Simulation summary

Crystal, Space group, Case, Theory, Theoretical widest gap in the density of states around EF [eV], Theoretical energy of the lowest unoccupied state relative to the highest occupied state [eV], Total spin moment per cell [μ_B]
HfLa2O5, C2/c, "Hf(i)[0], 48-atom cell", CAM-B3LYP, 3.678, 3.474, 2